Calculated properties

[r2SCAN] hexagonal niobium disilicide: conventional cell volume (Z = 3) = 131.0 Å³, volume per atom = 14.56 Å³